Calculated properties

formula, symmetry, case, theory, remark, result
Cu2PtMn, No. 139, -, PBEsol+DMFT, -, maximum long-time d-shell magnetic moment in the paramagnetic phase 3.788 μ_B; instantaneous d-shell moment (maximum over sites) 3.901 μ_B
manganese disulfide (MnS2), No. 166, -, PBEsol+DMFT, -, maximum long-time d-shell magnetic moment in the paramagnetic phase 2.913 μ_B; instantaneous d-shell moment (maximum over sites) 3.184 μ_B
PdPtCoFe, No. 47, lattice fixed to that of FeCoPtNi, PBEsol+DMFT, -, maximum long-time d-shell magnetic moment in the paramagnetic phase 2.468 μ_B; instantaneous d-shell moment (maximum over sites) 2.725 μ_B
B20 MnSi, P213, at 5 GPa, PBEsol+DMFT, -, maximum long-time d-shell magnetic moment in the paramagnetic phase 0.573 μ_B; instantaneous d-shell moment (maximum over sites) 1.914 μ_B; mass enhancement factor 1.714
Mn6HgTe7, No. 119, lattice fixed to that of HgZn6Te7, PBEsol+DMFT, -, maximum long-time d-shell magnetic moment in the paramagnetic phase 4.759 μ_B; instantaneous d-shell moment (maximum over sites) 4.784 μ_B
K3Mn2O8, R-3m, -, PBEsol+DMFT, -, maximum long-time d-shell magnetic moment in the paramagnetic phase 0.485 μ_B; instantaneous d-shell moment (maximum over sites) 1.804 μ_B
Ga5RhSc, No. 123, -, PBEsol+DMFT, -, maximum long-time d-shell magnetic moment in the paramagnetic phase 0.048 μ_B; instantaneous d-shell moment (maximum over sites) 1.142 μ_B; mass enhancement factor 1.014
CuCd5O6, No. 157, -, PBEsol+DMFT, -, maximum long-time d-shell magnetic moment in the paramagnetic phase 0.941 μ_B; instantaneous d-shell moment (maximum over sites) 0.976 μ_B
PdCo3, No. 123, "Ir-for-Pd substitution (Ir_Pd), 1 in every 8 substituted", PBEsol+DMFT, -, maximum long-time d-shell magnetic moment in the paramagnetic phase 1.139 μ_B; instantaneous d-shell moment (maximum over sites) 1.733 μ_B
Co6BaAs2, No. 123, +0.8% isotropic strain within the (001) plane, PBEsol+DMFT, -, maximum long-time d-shell magnetic moment in the paramagnetic phase 1.133 μ_B; instantaneous d-shell moment (maximum over sites) 1.674 μ_B; mass enhancement factor 2.500
Cu3As2O8, No. 2, uniaxially strained by -1.5% along [100], PBEsol+DMFT, not the ground state, maximum long-time d-shell magnetic moment in the paramagnetic phase 0.896 μ_B; instantaneous d-shell moment (maximum over sites) 0.957 μ_B
FeBe4Ge, No. 216, -, PBEsol+DMFT, -, maximum long-time d-shell magnetic moment in the paramagnetic phase 0.069 μ_B; instantaneous d-shell moment (maximum over sites) 1.582 μ_B; mass enhancement factor 1.072